Compound  Space group  Case  Functional  Remark  Result
VPO4·H2O  No. 15  -  r2SCAN+U  -  net magnetic moment μ 0.2 μB per atom
Ta2Ni3  No. 129  -  SevenNet-l3i5 (machine-learned potential)  -  stiffness matrix element C44 71.57 GPa; Poisson's ratio νH in the Hill approximation 0.394
K2CeAlSi4O12  No. 15  -  r2SCAN+U shifted to the HSE06 gap  -  static refractive index n(0) 1.54; clamped-ion dielectric permittivity ε(∞) 2.38; optical constant n at 589 nm 1.55; zero-frequency electronic birefringence Δn(0) 0.010; birefringence at 589 nm 0.011; Abbe number 70
YbAu  No. 62  -  r2SCAN  -  ⟨q_Bader⟩(Yb) 1.40 e; ⟨q_Bader⟩(Au) -1.40 e
K2Ni3S4  No. 69  -  r2SCAN  -  ΔE_hull 0.0 meV atom⁻¹; E_coh 3.92 eV per atom; ρ 3.38 g/cm^3
Dy3S2Cl5  No. 62  -  r2SCAN  4f levels left out  pressure coefficient of the band gap dE_g/dP 14.6 meV/GPa; calculated ∂Eg/∂(ln V) -0.78 eV; bulk modulus 53.2 GPa
BaAg2ScSe4  No. 23  -  r2SCAN+rVV10  -  λ at the reflectance dip 610 nm; reflectance at the local minimum of the reflection spectrum 15 %
Na3DyCl6  No. 14  O_Cl center, crystallographic site 4e at (0.25, 0.69, 0.42), synthesis conditions most favoring the defect  r2SCAN+rVV10 with HSE06 band edges  -  formation energy ΔEf with the Fermi level at the center of the bandgap 1.64 eV
Na2Ca3Si3O10  C2/c  -  r2SCAN  -  principal component of the electric field gradient at the sodium site 1.26 ×10²¹ V/m²; EFG asymmetry parameter η at the Na site 0.87; Na quadrupolar coupling constant CQ (absolute value) 3.16 MHz; highest zero-field quadrupole resonance frequency of the Na nuclei 1.77 MHz
W3Te2Se4  No. 187  mobile electrons  HSE06 with spin–orbit coupling  -  Seebeck coefficient at 600 K and a carrier concentration of 1e+18 cm⁻³ -590 uV/K; Seebeck coefficient at 600 K and a carrier concentration of 1e+19 cm⁻³ -394 uV/K; Seebeck coefficient at 600 K and a carrier concentration of 1e+20 cm⁻³ -203 uV/K; Seebeck coefficient at 600 K and a carrier concentration of 1e+21 cm⁻³ -75 uV/K
LiGdP2S6  P-1  -  r2SCAN  -  ⟨q_Bader⟩(Li) 0.91 e; ⟨q_Bader⟩(Gd) 1.97 e; ⟨q_Bader⟩(P) 1.37 e; ⟨q_Bader⟩(S) -0.94 e
RbPdPaS3  No. 63  -  r2SCAN+rVV10  -  mean energy of the filled protactinium 5f states measured from the valence band edge -1.81 eV; S 3p orbital occupancy per atom 4.5; mean energy of the filled sulfur 3p states measured from the valence band edge -3.47 eV
TiS on Ge(110)  -  -  r2SCAN  -  γ_int 1.12 J/m2
ZnMnSeS  No. 160  at a temperature of 300 K  r2SCAN  -  κL ∥ a (within one 100 nm grain) 7.0 W m-1 K-1; phonon thermal conductivity in the b direction inside one 100 nm grain 7.0 W m-1 K-1; phonon thermal conductivity in the c direction inside one 100 nm grain 5.3 W m-1 K-1
monoclinic ZrO2  No. 14  Vac_Zr center  PBE0  the host may rearrange around v_Zr(-1); v_Zr can rearrange into a lower defect  transition level (-1/-4) above Ev 2.41 eV
Zr2Ti4MoN7  No. 12  -  AM05  -  DOS within ~0.4 eV of EF 0.432 states/eV per atom
Ba6TeS5  No. 12  at a temperature of 300 K  r2SCAN+rVV10  -  lattice heat conductivity 3.1 W m-1 K-1; isotopically pure lattice thermal conductivity 3.1 W m-1 K-1; phonon thermal conductivity κph in grains of size 100 nm 1.8 W m-1 K-1; lattice thermal diffusivity 2.7 mm²/s; CV 1.17 MJ/(m³ K); heat-capacity-weighted anharmonic linewidth (% of frequency) 2.9
YC3N5  No. 61  -  r2SCAN+rVV10  -  atomic volume 10 A^3/atom
Zr5TiN2  No. 187  -  r2SCAN  -  calculated energy band gap 0.0 eV
La2Zn5Al3  No. 115  -  PET-OMat-S (machine-learned potential)  -  atomic volume 20 A^3/atom
NaAgSrBr4  Imma  -  r2SCAN+rVV10 shifted to the HSE06 gap  -  direct absorption onset at α = 1 μm⁻¹ 4.32 eV; calculated E_onset − Eg 0.12 eV; direct absorption onset at α = 10 μm⁻¹ 5.39 eV; α_direct at λ = 589 nm 0.00 per μm; theoretical maximum power conversion efficiency of a 0.5 μm thick solar cell from direct absorption 0.0 %
Al2InGa5As7Sb  No. 6  -  vdW-DF3-opt2  doubtful: the gap is so narrow that the bands may be crossed or inverted  calculated lowest direct band-gap energy E_dir 0.137 eV
PtCuNi  No. 156  -  r2SCAN+rVV10  doubtful: it includes the strain energy of another functional's geometry  ΔHf 0.1 eV per atom
Cs2Np3O8(SeO3)2  No. 2  -  r2SCAN+U  -  ΔE_hull 0.0 meV atom⁻¹; ρ 5.53 g/cm^3